formula, symmetry, theory, result
Mg2AgGa3, "Pmm2, No. 25", r2SCAN meta-GGA, average Bader volume of Mg 6.6 Å³; average Bader volume of Ag 25.4 Å³; average Bader volume of Ga 23.4 Å³
gamma-trigermanium tetranitride, -, r2SCAN meta-GGA, average Bader volume of Ge 7.6 Å³; average Bader volume of N 11.7 Å³
ZnV3O8, "P2_1/m, No. 11", r2SCAN+U, average Bader volume of Zn 9.3 Å³; average Bader volume of V 7.3 Å³; average Bader volume of O 14.9 Å³
Nb2Ru3In, "P4/mmm, No. 123", r2SCAN meta-GGA, average Bader volume of Nb 12.9 Å³; average Bader volume of Ru 18.2 Å³; average Bader volume of In 15.8 Å³
FrCoF6, "P-1, No. 2", r2SCAN+U, average Bader volume of Fr 39.2 Å³; average Bader volume of Co 5.7 Å³; average Bader volume of F 15.1 Å³
Cs3Pb2I3Cl4, "Immm, No. 71", r2SCAN+rVV10, average Bader volume of Cs 43.1 Å³; average Bader volume of Pb 24.3 Å³; average Bader volume of I 53.5 Å³; average Bader volume of Cl 38.8 Å³
C36H16N4O2, "P-1, No. 2", r2SCAN+rVV10, average Bader volume of C 9.5 Å³; average Bader volume of H 6.3 Å³; average Bader volume of O 18.4 Å³; average Bader volume of N 13.6 Å³
Fr2CuAsS4, "P-1, No. 2", r2SCAN+rVV10, average Bader volume of Fr 40.1 Å³; average Bader volume of Cu 14.5 Å³; average Bader volume of As 14.6 Å³; average Bader volume of S 30.3 Å³